Computed values

Ti4OTe9I4 [C2/c, no. 15] by r2SCAN+rVV10 => electron effective mass for density of states calculations 2.8 m_e, effective density of states at the conduction band edge at 300 K 1.2e+20 cm⁻³, ΔE to next CB 0.07 eV, effective hole mass 3.7 m_e, m_h* (DOS) 5.2 m_e, valence-band effective DOS at 300 K 3e+20 cm⁻³
VTaF6 [R-3m, no. 166] by r2SCAN+U => electron effective mass for density of states calculations 3.1 m_e, effective density of states at the conduction band edge at 300 K 1.4e+20 cm⁻³, splitting between the lowest CB and the next like-spin CB 0.00 eV, ΔE from CBM to opposite-spin CBM 0.50 eV, effective hole mass 13 m_e, m_h* (DOS) 18 m_e
RuRhNiO6 [P-31c, no. 163] by r2SCAN+U => electron effective mass for density of states calculations 4.8 m_e, effective density of states at the conduction band edge at 300 K 2.6e+20 cm⁻³, splitting between the lowest CB and the next like-spin CB 0.00 eV, effective hole mass 5.8 m_e, m_h* (DOS) 15 m_e, valence-band effective DOS at 300 K 1.4e+21 cm⁻³
PuO2(O2)·4H2O [C2/c, no. 15] by r2SCAN+rVV10 => electron effective mass for density of states calculations 13 m_e, effective density of states at the conduction band edge at 300 K 1.1e+21 cm⁻³, splitting between the lowest CB and the next like-spin CB 0.01 eV, ΔE from CBM to opposite-spin CBM 0.37 eV, m_h* (DOS) 22 m_e, valence-band effective DOS at 300 K 2.6e+21 cm⁻³
Ag2BiZnF8 [P2/m] by r2SCAN => electron effective mass for density of states calculations 4.0 m_e, effective density of states at the conduction band edge at 300 K 2e+20 cm⁻³, splitting between the lowest CB and the next like-spin CB 3.38 eV, ΔE from CBM to opposite-spin CBM 3.17 eV, effective hole mass 7.8 m_e, m_h* (DOS) 5.3 m_e
C7H9CuIN [C2/c, no. 15] by r2SCAN+rVV10 => electron effective mass for density of states calculations 2.2 m_e, effective density of states at the conduction band edge at 300 K 8.3e+19 cm⁻³, ΔE to next CB 0.16 eV, effective hole mass 3.9 m_e, m_h* (DOS) 5.9 m_e, valence-band effective DOS at 300 K 3.6e+20 cm⁻³
C28H24Cd2N6O12 [P-1] by r2SCAN+rVV10 => electron effective mass for density of states calculations 11 m_e, effective density of states at the conduction band edge at 300 K 9e+20 cm⁻³, ΔE to next CB 0.00 eV, effective hole mass 5.7 m_e, m_h* (DOS) 5.6 m_e, valence-band effective DOS at 300 K 3.3e+20 cm⁻³
PbTl2Rb2Cl6 [C2/m, no. 12] by r2SCAN+rVV10 => electron effective mass for density of states calculations 0.81 m_e, effective density of states at the conduction band edge at 300 K 1.8e+19 cm⁻³, ΔE to next CB 0.57 eV, effective hole mass 1.7 m_e, m_h* (DOS) 4.5 m_e, valence-band effective DOS at 300 K 2.4e+20 cm⁻³
CeInGa2I6 [R3] by r2SCAN+U => electron effective mass for density of states calculations 23 m_e, effective density of states at the conduction band edge at 300 K 2.8e+21 cm⁻³, splitting between the lowest CB and the next like-spin CB 0.00 eV, ΔE from CBM to opposite-spin CBM 0.88 eV, effective hole mass 0.81 m_e, m_h* (DOS) 0.70 m_e
ULaBa2O6 [I4/m, no. 87] by r2SCAN+U => electron effective mass for density of states calculations 5.4 m_e, effective density of states at the conduction band edge at 300 K 3.1e+20 cm⁻³, splitting between the lowest CB and the next like-spin CB 0.06 eV, m_h* (DOS) 34 m_e, valence-band effective DOS at 300 K 4.9e+21 cm⁻³, ΔE to next VB (same spin) 1.25 eV
MnLi2Br6 [P-31m, no. 162] by r2SCAN+U+rVV10 => electron effective mass for density of states calculations 4.6 m_e, effective density of states at the conduction band edge at 300 K 2.5e+20 cm⁻³, splitting between the lowest CB and the next like-spin CB 0.00 eV, ΔE from CBM to opposite-spin CBM 2.25 eV, effective hole mass 1.9 m_e, m_h* (DOS) 2.9 m_e
8H-SiC [P63mc, no. 186] by r2SCAN => electron effective mass for density of states calculations 0.88 m_e, effective density of states at the conduction band edge at 300 K 2.1e+19 cm⁻³, ΔE to next CB 0.08 eV, effective hole mass 1.2 m_e, m_h* (DOS) 2.4 m_e, valence-band effective DOS at 300 K 9.3e+19 cm⁻³; vs experimental value: SiC (4H, P63mc): hole mass = 1 m_e (300 K)